PET-OMAD-S (machine-learned potential) run on trigonal Pb6Se5Te(10-10) slab [P-3m1, trigonal], 7.5 Å thick finished: surface formation energy = 0.42 J m-2
DFT-r2SCAN run on triclinic Ca4TiN4(001) slab [P-1, triclinic], terminated by Ca over CaN finished: surface formation energy = 1.47 J m-2
DFT-r2SCAN run on Sm2BeGa2O7 [P-421m], (201) surface finished: surface formation energy = 1.37 J m-2
DFT-r2SCAN run on dmitryivanovite (CaAl2O4), (100)-oriented surface finished: surface formation energy = 1.35 J m-2